Computed values

With r2SCAN+rVV10, we obtain for a trigonal PtS₂ (0001)/rhombohedral RbHoO₂ (0001) junction a W_sep of 0.426 J m⁻², a smallest cross-interface atomic separation of 3.51 angstrom and an interface dipole of 3.48 eV.
Calculations on a tetragonal ZrO₂ (101)/tetragonal NbBO₄ (100) junction with r2SCAN+rVV10 yield a W_sep of 1.59 J m⁻², a smallest cross-interface atomic separation of 1.87 angstrom and an interface dipole of -1.02 eV.
Calculations on a tetragonal BaS₃ (101)/cubic Cs₂TeBr₆ (111) junction with r2SCAN+rVV10 yield a W_sep of 0.28 J m⁻², a smallest cross-interface atomic separation of 3.39 angstrom and an interface dipole of 0.42 eV.
With r2SCAN+rVV10, we obtain for I-42d MgGeAs2(110) on P-4m2 AlGaAs2(100) [zincblende (110)] a W_sep of 1.73 J m⁻², a min. cross-interface atomic distance of 2.41 angstrom and an interface dipole of -0.19 eV.
Calculations on a tetragonal ZrO₂ (100)/orthorhombic NaAlF₄ (010) junction with r2SCAN+rVV10 yield a W_sep of 1.34 J m⁻², a smallest cross-interface atomic separation of 2.19 angstrom and an interface dipole of 0.65 eV.
Calculations on Im-3m Ta(100) on R-3c Ga2O3(01-12) with r2SCAN+rVV10 (remark: this method failed a lab check: work of separation) yield a W_sep of 3.01 J m⁻².
With r2SCAN+rVV10, we obtain for a cubic SrO (100)/orthorhombic Ba₃GeO (010) junction a W_sep of 0.728 J m⁻², a smallest cross-interface atomic separation of 2.40 angstrom and an interface dipole of -0.546 eV.
With r2SCAN+rVV10, we obtain for P21/c La2SiO5(100) on I4/mmm Ca2ZnN2(001) a W_sep of 1.26 J m⁻², a smallest cross-interface atomic separation of 2.47 angstrom and an interface dipole of 0.30 eV.
Calculations on a cubic Ag (100)/tetragonal AgInTe₂ (001) junction with r2SCAN+rVV10 (remark: this method failed a lab check: work of separation) yield a W_sep of 1.37 J m⁻².
With r2SCAN+rVV10, we obtain for a cubic VN (100)/hexagonal Pt₂B (0001) junction, lattice match 2 a W_sep of 2.27 J m⁻², a smallest cross-interface atomic separation of 2.17 angstrom and a CPD of -1.75 eV.
Calculations on a cubic CaO (100)/tetragonal Cu₂ZnGeS₄ (001) junction with r2SCAN+rVV10 yield a W_sep of 0.77 J m⁻², a smallest cross-interface atomic separation of 1.98 angstrom and an interface dipole of -1.68 eV.
With r2SCAN+rVV10, we obtain for a cubic Li (110)/orthorhombic HfGe₂ (021) junction a W_sep of 1.83 J m⁻², a smallest cross-interface atomic separation of 2.51 angstrom and a CPD of -1.50 eV.